{"formula": "B₂CTi₂", "sg": "Cmcm", "xc": "r²SCAN", "magnetic moment [μB per formula unit]": 0.00}
{"formula": "titanium niobium oxide TiNb₂O₄", "sg": "C2/m", "xc": "r2SCAN+U", "remark": "the magnetic order is undecided", "magnetic moment [μB per formula unit]": 0.94}
{"formula": "Ag₂₃F₈NaS₈", "sg": "P1", "xc": "r²SCAN", "magnetic moment [μB per formula unit]": 0.00}
{"formula": "calcite-type zinc carbonate", "xc": "r2SCAN+rVV10", "magnetic moment [μB per formula unit]": 0.00}
{"formula": "Mg2MnI6", "sg": "P-31m", "xc": "LDA", "remark": "other calculations of this phase find no net moment", "magnetic moment [μB per formula unit]": 5.00}
{"formula": "Ca₂I₂O₄SiSn", "sg": "P1̄", "xc": "r2SCAN+rVV10", "magnetic moment [μB per formula unit]": 0.00}
{"formula": "thallic sulfide", "sg": "Cc", "xc": "r2SCAN+rVV10", "magnetic moment [μB per formula unit]": 0.00}
{"formula": "GaGdMnO₆Sr", "sg": "P2₁", "xc": "r2SCAN+U", "remark": "the magnetic order is undecided", "magnetic moment [μB per formula unit]": 0.00}
{"formula": "AtHg", "sg": "I4/mmm", "xc": "r2SCAN+rVV10", "magnetic moment [μB per formula unit]": 0.00}
{"formula": "BaClMgSb", "sg": "R3̄m", "xc": "r2SCAN+rVV10", "magnetic moment [μB per formula unit]": 0.00}
{"formula": "intermetallic Zr₆RuPb₂", "sg": "P6̄2m", "xc": "r²SCAN", "magnetic moment [μB per formula unit]": 0.00}
{"formula": "Mg₄MnSTe₄", "sg": "I4̄", "xc": "HISS", "remark": "other calculations of this phase find no net moment", "magnetic moment [μB per formula unit]": 5.0}
{"formula": "intermetallic LiHfPtGa", "sg": "F4̄3m", "xc": "HSE", "magnetic moment [μB per formula unit]": 0.00}
{"formula": "CaAlC", "sg": "R-3m", "xc": "r2SCAN+rVV10", "magnetic moment [μB per formula unit]": 0.00}
{"formula": "BO₆Sb₃", "sg": "P1̄", "xc": "r²SCAN", "magnetic moment [μB per formula unit]": 0.00}
{"formula": "Al₂Ba₁₀Mg₂O₃₀OsTa₂W₃", "sg": "Immm", "xc": "r2SCAN+U", "magnetic moment [μB per formula unit]": 0.00}
{"formula": "Co6Zn", "sg": "R-3", "xc": "r²SCAN", "magnetic moment [μB per formula unit]": 10.66}
{"formula": "scandium rhodium silicide ScRhSi", "sg": "Pnma", "xc": "r²SCAN", "magnetic moment [μB per formula unit]": 0.00}
{"formula": "CsCrF4", "sg": "P-62m", "xc": "GGA-PBEsol", "remark": "other calculations of this phase find no net moment", "magnetic moment [μB per formula unit]": 3.0}
{"formula": "intermetallic Ta₅Co₃Sn₄", "sg": "P4̄3m", "xc": "r²SCAN", "magnetic moment [μB per formula unit]": 1.00}
{"formula": "magnesium indium carbide Mg₂InC", "sg": "P6₃/mmc", "xc": "r²SCAN", "magnetic moment [μB per formula unit]": 0.00}
{"formula": "TaVW2B6", "sg": "I41md", "xc": "r²SCAN", "magnetic moment [μB per formula unit]": 0.00}
{"formula": "intermetallic CsPt₂In₃", "sg": "P4/nmm", "xc": "r2SCAN+rVV10", "magnetic moment [μB per formula unit]": 0.00}
{"formula": "K2IrInH6", "sg": "Fm-3m", "xc": "r2SCANh", "magnetic moment [μB per formula unit]": 0.00}